First-principles data

Q: What does PBEsol+DMFT at 600 K give for MnSn(PO4)2 (C2/m) (double counting: following, bands: pbesol, kelvin: 600)?
A: The minimum of the magnetic-ion character at the VBM and at the CBM (DMFT, 0 if gapless or if the gap is set by a wide band) is 1 %.

Task: estimate the r2SCAN result for Y3Zn2 (P4/mmm).
Answer: bare Drude plasma energy 2.68 eV, lowest of the three principal unscreened plasma energies 1.68 eV, lowest volume plasmon energy Ep 12.56 eV, solar-weighted absorptance of an optically thick sample 46 %, visible transmittance T_vis at a film thickness of 10 nm 29 % and width of the hyperbolic region 0.00 eV

Q: What does HSE06 give for KCuZrTeS2 (Cmcm, no. 63)?
A: The computed band gap Eg is 0.34 eV.

Task: estimate the GW (G0W0 from PBEsol) result for MgCd3SeTe3 (Amm2).
Answer: computed band gap Eg 1.39 eV

Task: estimate the r2SCAN result for Ag6InSn (P-6m2).
Answer: reflectance R at λ = 589 nm 77.13 %, n(589 nm) 1.447, imaginary refractive index (589 nm) 4.396 and imaginary refractive index (193 nm) 1.471

Q: What does r2SCAN with HSE06 band edges give for a native O interstitial (O_i) in BiCuW2O8 (P-1, no. 2) (remark: further charges may be stable)?
A: The full width at half maximum of the emission band at room temperature for electron capture at charge -1 is 0.41 eV.

Task: estimate the SevenNet-l3i5 (machine-learned potential) result for Ca6Bi3IBr2 (C2/m).
Answer: lowest optical phonon frequency at Γ (imaginary shown as negative) -25.48 1/cm

Task: estimate the r2SCAN+rVV10 result for the (110) surface of Hf2TiO6 (P42/mnm, no. 136).
Answer: γ_surf 1.16 J/m^2

Task: estimate the r2SCAN+rVV10 result for CrTaO4 (I41md, no. 109).
Answer: volume 10.8 A^3/atom

Q: What does r2SCAN give for Zr2RhAs (P21/m, no. 11)?
A: The principal EFG component Vzz at the Rh site is 4.49 ×10²¹ V/m², the EFG asymmetry parameter η at the Rh site is 0.37, the principal EFG component Vzz at the As site is -2.06 ×10²¹ V/m², the EFG asymmetry parameter η at the As site is 0.93, the As NQCC (absolute value) is 15.5 MHz and the highest nuclear quadrupole resonance frequency of arsenic is 8.80 MHz.

Q: What does r2SCAN give for Zr6PdSn2 (P-62m, no. 189)?
A: The R at λ = 450 nm is 45 %, the R at λ = 550 nm is 51 %, the R at λ = 633 nm is 54 % and the R at λ = 650 nm is 54 %.

Q: What does PET-OMAD-S (machine-learned potential) give for CdHgZn2S4 (P-42m) (remark: without LO-TO splitting)?
A: The maximum zone-center phonon frequency (no LO-TO splitting) is 302 1/cm.

Q: What does r2SCAN+rVV10 give for (UO2)2(C2O4)(OH)2·2H2O (P-1)?
A: The U-projected mean phonon frequency is 142 1/cm, the H-projected mean phonon frequency is 1635 1/cm, the C-projected mean phonon frequency is 977 1/cm and the O-projected mean phonon frequency is 442 1/cm.

Q: What does r2SCAN give for Y2RhCuAl4 (Amm2, no. 38)?
A: The second-order elastic constant C11 is 164 GPa, the second-order elastic constant C12 is 88.3 GPa, the second-order elastic constant C13 is 43.4 GPa, the second-order elastic constant C22 is 177 GPa, the second-order elastic constant C23 is 66.0 GPa and the second-order elastic constant C33 is 135 GPa.

Task: estimate the r2SCAN result for Ba2NiPt3Sn4 (P-4m2).
Answer: barium 5d density of states at the Fermi energy per eV per barium atom 0.51, nickel 3d density of states at the Fermi energy per eV per nickel atom 0.74, platinum 5d density of states at the Fermi energy per eV per platinum atom 0.26, tin 5s density of states at the Fermi energy per eV per tin atom 0.043 and tin 5p density of states at the Fermi energy per eV per tin atom 0.53

Q: What does HSE06 give for a F dopant on a S site (F_S) in Ag2HgGeS4 (I-42m, no. 121)?
A: The (0/+) level relative to the valence band maximum is 1.22 eV and the (0/+) level's depth below the conduction band minimum is 0.01 eV.